Simulation summary

Compound	Space group	System	Theory	Result
B1 CdO(100) deposited on chalcopyrite AgAlTe2(101)	-	-	r2SCAN+rVV10	ideal work of separation 1.05 J m⁻²; smallest cross-interface atomic separation 1.75 angstrom; interfacial dipole -1.24 eV
CaScSb2	I4/mmm, #139	+2.4% biaxial strain in the (001) plane	PBEsol	volume 27.9 Å3/atom
Ba2Ni5Si4	C2/m	-	r2SCAN with the coupling to phonons	γ (r2SCAN) 17.70 mJ/(mol K²)
antifluorite Mg2Ge	Fm-3m	Sc on Mg's site, in the growth that favours it most	r2SCAN with HSE06 band edges	formation energy for E_F in the middle of the band gap 0.28 eV